Compound  Space group  System  Method  Remark  Result
WC-type ZrS  P-6m2  -  PET-MAD-S 1.6 (machine-learned potential)  -  formation energy -1.9 eV per atom
CoGa(BO3)2  R-3  at 300 K  r2SCAN+U  -  frequency below which heat is carried in 100 nm grains (50%) 151 cm-1; frequency below which heat is carried in 100 nm grains (90%) 344 cm-1
ErNiSn  Pnma  -  r2SCAN  -  shear modulus 47.3 GPa; Young's modulus 123 GPa; Poisson ratio 0.30; density 9.70 g/cm³; hydrostatic bulk modulus 101 GPa; universal anisotropy index 0.42
half-Heusler YPdBi  F-43m  conduction electrons  r2SCAN with spin–orbit coupling  The undoped crystal's own electrons and holes change the coefficient by 10 μV/K or more up to 10¹⁹ per cm³ at 300 K, up to 10²⁰ at 600 K and up to 10²⁰ at 900 K, and the second set's often at heavier doping and lower temperature too. Those values, of which some even have their sign reversed, hang on the gap, and on giving electrons and holes the same relaxation time. HSE06 gives these bands a gap of 0.12 eV  Seebeck coefficient at 900 K (doping 1e+18 per cm³) -23 μV/K; Seebeck coefficient at 900 K (doping 1e+19 per cm³) -35 μV/K; Seebeck coefficient at 900 K (doping 1e+20 per cm³) -136 μV/K; Seebeck coefficient at 900 K (doping 1e+21 per cm³) -135 μV/K
CdGaAlTeS3  P1  -  r2SCAN+rVV10  -  formation energy -0.8 eV per atom
tetragonal TiMn3Pt12  P4/mmm  -  r2SCAN  -  sizes of spin moments (with spin-orbit coupling, Mn) 4.07 μB; net spin moment (with spin-orbit coupling) 13.67 μB per formula unit
monoclinic Rb3YAc2O6  C2/m  -  r2SCAN  -  hole mass (at 11° from a) 2.0 m_e; hole mass (along b) 3.1 m_e; hole mass (at 11° from the normal to the ab plane) 8.9 m_e
monoclinic RbNa2ScCl6  C2  -  r2SCAN+rVV10  -  mean Bader charge (Rb) 0.89 e; mean Bader charge (Na) 0.88 e; mean Bader charge (Sc) 2.03 e; mean Bader charge (Cl) -0.78 e